Calculated properties

| Compound | Space group | Method | Result |
|---|---|---|---|
| AlAu4Ag | Cmmm, no. 65 | r²SCAN | electric field gradient Vzz at Ag -1.56 ×10²¹ V/m²; EFG asymmetry parameter η at the Ag site 0.00; electric field gradient Vzz at Al 0.80 ×10²¹ V/m²; EFG asymmetry parameter η at the Al site 0.09; size of the Al NMR quadrupolar coupling CQ 2.84 MHz; highest-frequency Al NQR line 0.850 MHz |
| ThAuSi | P-6m2 | r²SCAN | electric field gradient Vzz at Th 5.05 ×10²¹ V/m²; EFG asymmetry parameter η at the Th site 0.00; size of the Th NMR quadrupolar coupling CQ 380 MHz; highest-frequency Th NQR line 114 MHz; EFG asymmetry parameter η at the Si site 0.00 |